ScMg2In5 (#139) | DFT-r2SCAN | Re(ε) at 633 nm -24 | optical dielectric constant (imaginary part, 633 nm) 23
Zr5ZnSi3 (P63/mcm) | DFT-r2SCAN | Re(ε) at 633 nm 5.7 | optical dielectric constant (imaginary part, 633 nm) 18
Ba2Ga4AlGe3 (#115) | DFT-r2SCAN | Re(ε) at 633 nm 5.0 | optical dielectric constant (imaginary part, 633 nm) 23
RhPt3Sn2 (#26) | DFT-r2SCAN | Re(ε) at 633 nm -2.3 | optical dielectric constant (imaginary part, 633 nm) 21